DFT results

Calculations on CaMgInZn3 in I4/mmm with r²SCAN+SOC yield a volume of the unit cell of 482.5 Å³ and a number of atoms in the cell of 24.

Calculations on MoSn in P2_13 with PBEsol yield a volume of the unit cell of 145.3 Å³ and a number of atoms in the cell of 8.

With PBEsol, we obtain for SrVBi2 in I4/mmm a volume of the unit cell (Z = 4) of 463.3 Å³.

With MACE-MPA-0 (machine-learned potential), we obtain for BeHg2ZnTe4 in Pmm2 a volume of the unit cell of 249.9 Å³, a number of formula units Z of 1 and a volume per atom of 31.24 Å³.

With r²SCAN+U+rVV10, we obtain for NiMn2Cl6 in P2/m a volume of the unit cell of 380.3 Å³ and a number of formula units Z of 2.

With r2SCAN, we obtain for HfTiO4 in C2/m a volume of the unit cell of 613.4 Å³ and a number of atoms in the cell of 48.

Calculations on Na2Pd2USe4 in C2/m with r2SCAN yield a volume of the unit cell of 407.3 Å³ and a number of atoms in the cell of 18.

With PBEsol, we obtain for ordered In0.8Ga0.2P0.8Sb0.2 in R3m a volume of the unit cell (hexagonal axes) of 780.3 Å³, a number of atoms in the cell of 30 and a volume per atom of 26.01 Å³.